Li4SrEuPb2 [R-3m, rhombohedral]
functional: r2SCAN
net spin moment: 0.00 μB per atom

RaSr2TeO6 [R3, rhombohedral]
functional: r2SCAN
net spin moment: 0.00 μB per atom

Rb2NaZrF6 [I4/mmm, tetragonal]
functional: r2SCAN
remark: the magnetic order is undecided
net spin moment: 0.10 μB per atom

YWC2 [Pnma, orthorhombic]
functional: PBE
net spin moment: 0.00 μB per atom

SrRhPd4As3 [Cmcm]
functional: r2SCAN
net spin moment: 0.00 μB per atom

La3ZnO5Cl [P4/nmm, tetragonal]
functional: r2SCAN
net spin moment: 0.00 μB per atom

FeRuSi [P3m1, trigonal]
functional: r2SCAN+rVV10
net spin moment: 0.00 μB per atom

Ca3B2O4F4 [C2]
functional: r2SCAN
net spin moment: 0.00 μB per atom

CdSiSe2S [C2/m, monoclinic]
functional: r2SCAN
net spin moment: 0.00 μB per atom

Ca2Cu3O6 [C2/m]
functional: PBEsol
net spin moment: 0.00 μB per atom

Hf3VNi2Si4 [Cm, monoclinic]
functional: r2SCAN
net spin moment: 0.00 μB per atom

LiYPdSn [F-43m]
functional: r2SCAN+rVV10
net spin moment: 0.00 μB per atom

PbTiS2 [R-3m, rhombohedral]
functional: r2SCAN
remark: the magnetic order is undecided
net spin moment: 0.13 μB per atom

ZrNb2O6F2 [Cm, monoclinic]
functional: r2SCAN+rVV10
net spin moment: 0.00 μB per atom

Tl2CrTiCl6 [P1, triclinic]
functional: r2SCAN
net spin moment: 0.60 μB per atom

DyMgPb [I4/mmm, tetragonal]
functional: r2SCAN
remark: 4f moments left out
net spin moment: 0.00 μB per atom